First-principles data

orthorhombic Cs2ZrPAs (space group Immm) | PET-OMat-S (machine-learned potential) (remark: doubtful: it relaxed to a cell whose proportions differ from the given one's by over 8%) | conventional cell volume (Z = 2) 370.1 Å³ | volume per atom 37.02 Å³
monoclinic Hf8Ni4AsP3 (space group Cm) | PBEsol | conventional cell volume 512.5 Å³ | number of formula units Z 2
tetragonal Ti5Cu3 (space group P4/mmm) | MACE-MPA-0 (machine-learned potential) | conventional cell volume (Z = 1) 121.5 Å³ | volume per atom 15.19 Å³
orthorhombic Ta4CoPt6Ge2 (space group Pbam) | PBE | conventional cell volume (Z = 2) 414.4 Å³
tetragonal Fe2Ir3 (space group I4/mmm) | r²SCAN | conventional cell volume 134.4 Å³ | number of formula units Z 2 | volume per atom 13.44 Å³
RaFe2CmO5 (space group P4/mmm) | r2SCAN+U | conventional cell volume (9 atoms) 122.7 Å³
trigonal ZrNb2CN2 (space group P3m1) | PET-OMAD-S (machine-learned potential) | conventional cell volume 66.85 Å³ | number of formula units Z 1 | volume per atom 11.14 Å³
BeCdGeTe4 (space group I-4) | PET-MAD-S 1.6 (machine-learned potential) | conventional cell volume 427.4 Å³ | number of formula units Z 2 | volume per atom 30.53 Å³